Computed values

Task: estimate the PBEsol result for CaMgS₂ [R-3m, rhombohedral].
Answer: cell volume V (hexagonal axes) 237.3 Å³ and number of formula units Z 3

Q: What does PBEsol give for MoFeSi [Pnma, orthorhombic]?
A: The cell volume V is 148.1 Å³, the number of atoms in the cell is 12 and the volume per atom is 12.34 Å³.

Task: estimate the PET-OMat-S (machine-learned potential) result for YAu4Sn [P4/mmm].
Answer: cell volume V (6 atoms) 126.2 Å³

Task: estimate the PBEsol result for RuRh2PtAl4 [P4mm].
Answer: cell volume V (Z = 1) 107.1 Å³ and volume per atom 13.39 Å³

Task: estimate the MS-B86bl result for ZrPd₂Mg [Fm-3m, cubic].
Answer: cell volume V (16 atoms) 277.9 Å³

Task: estimate the r2SCAN result for cubic perovskite SrFeO₃ [Pm-3m, cubic].
Answer: cell volume V (Z = 1) 56.35 Å³

Task: estimate the r2SCAN result for BeAs₂O₆ [P4₂/mnm, tetragonal].
Answer: cell volume V 153.2 Å³ and number of atoms in the cell 18

Task: estimate the r²SCAN+rVV10 result for CdPb3SeTe3 [R3m].
Answer: cell volume V (hexagonal axes, Z = 3) 746.1 Å³ and volume per atom 31.09 Å³

Task: estimate the LDA result for VNi₂Zn [P4/mmm, tetragonal].
Answer: cell volume V (4 atoms) 44.43 Å³

Task: estimate the LDA result for ScTi₆W [P-6m2, hexagonal].
Answer: cell volume V (Z = 1) 131.6 Å³ and volume per atom 16.45 Å³

Task: estimate the MACE-MPA-0 (machine-learned potential) result for Sr₂NbO₄ [I4/mmm, tetragonal].
Answer: cell volume V (14 atoms) 210.0 Å³

Q: What does optPBE-vdW give for Sr₂Li₂SiGe [P4mm, tetragonal]?
A: The cell volume V is 148.0 Å³ and the number of formula units Z is 1.

Task: estimate the HSE06 result for NaLiGaSbS₄ [P2/m, monoclinic].
Answer: cell volume V (8 atoms) 154.8 Å³ and volume per atom 19.35 Å³

Q: What does r2SCAN give for Ti₃Rh₄Pd [P4/mmm, tetragonal]?
A: The cell volume V (Z = 1) is 117.3 Å³.

Q: What does r²SCAN+U give for Yb₂Cu(SO₄)₂(TeO₃)₂ [P-1, triclinic]?
A: The cell volume V (Z = 1) is 296.9 Å³.

Q: What does PBEsol give for NaH [Fm-3m]?
A: The cell volume V is 109.1 Å³ and the number of atoms in the cell is 8.

Q: What does r2SCAN give for PtSbAs [P2₁3, cubic]?
A: The cell volume V is 245.4 Å³ and the number of formula units Z is 4.

Task: estimate the PBEsol result for Li₂Sb [P4/nmm, tetragonal].
Answer: cell volume V 116.5 Å³ and number of formula units Z 2

Q: What does r2SCAN give for Ti₂Al₆Si [C2/m, monoclinic]?
A: The cell volume V is 279.7 Å³ and the number of atoms in the cell is 18.

Task: estimate the PBEsol result for CdZn₂SSe₂ [Cm, monoclinic].
Answer: cell volume V 275.5 Å³, number of atoms in the cell 12 and volume per atom 22.96 Å³

Q: What does r2SCAN give for MgPtAs [F-43m, cubic]?
A: The cell volume V (12 atoms) is 222.5 Å³.

Q: What does GFN1-xTB (tight binding) give for Al7N2P3As2 [R3m]?
A: The cell volume V (hexagonal axes, 42 atoms) is 796.6 Å³.

Task: estimate the mBEEF result for Ag₃AsO₄ [P-43n, cubic].
Answer: cell volume V (Z = 2) 243.0 Å³ and volume per atom 15.19 Å³

Q: What does r2SCAN give for beta-U₂N₃?
A: The cell volume V (5 atoms) is 68.61 Å³ and the volume per atom is 13.72 Å³.